DFT results

Ca3MgO4 (space group Cmmm), N on O's site, site 4h at 0.26 0 0.5 by HSE06 -> transition level above valence band (+2/0) 1.25 eV, transition level below conduction band (+2/0) 4.36 eV, transition level above valence band (0/-1) 2.41 eV, transition level below conduction band (0/-1) 3.20 eV
amorphous antimony-selenium (46 at.% Sb and 54 at.% Se) by r2SCAN with HSE06's shift (remark: a learned potential made the glass) -> refractive index at 1550 nm 3.748
GdNi$_{2}$B$_{2}$ (space group I4/mmm) by r²SCAN -> bulk modulus 137 GPa
C$_{12}$H$_{30}$O$_{24}$Sm$_{2}$ (space group P$\bar{1}$) by r2SCAN+rVV10 -> bulk modulus 22 GPa
bixbyite-type titanium sesquioxide by HSE06 (remark: the magnetic order is undecided) -> largest atomic moment 0.71 μB, magnetisation 0.11 T, lead of parallel spins over the best other order -1 meV per magnetic atom
MgPd$_{2}$Ga (space group Fm$\bar{3}$m) by r²SCAN -> bulk modulus 137 GPa
film of NaAlF$_{4}$(010) (Cmcm) on MgTiO$_{3}$(01$\bar{1}$2) (R$\bar{3}$), coincidence cell 2 by r2SCAN+rVV10 -> work of separation 0.693 J/m², shortest distance across 2.16 Å, interface dipole -1.11 eV
Y$_{6}$Rh$_{2}$Sn (space group Immm) by r²SCAN -> mean interband ε2 from 800 to 2500 nm 35
film of Rb$_{2}$SnCl$_{6}$(111) (Fm$\bar{3}$m) on Bi$_{2}$Se$_{3}$(0001) (R$\bar{3}$m) by r2SCAN+rVV10 -> work of separation 0.22 J/m², shortest distance across 3.46 Å, interface dipole -0.19 eV
amorphous Sr$_{0.6}$P$_{0.4}$O$_{1.6}$ in contact with 4H-SiC by dielectric-dependent PBE0 (remark: a learned potential made the glass) -> computed insulator gap 7.02 eV
β-Ga1.25Al0.75O3/β-Ga0.75Al1.25O3 heterostructure on β-Ga1.25Al0.75O3(010) by a dielectric-dependent hybrid + SOC -> electron barrier from the first layer into the second 0.543 eV, computed first layer's gap 5.973 eV, computed second layer's gap 6.595 eV
AlTi$_{6}$N$_{4}$ (space group P6$_{3}$/mmc) by r²SCAN -> density 4.83 g/cm³, energy above competing phases 52 meV/atom, cohesive energy 6.17 eV/atom, states at Fermi level 0.64 per eV per atom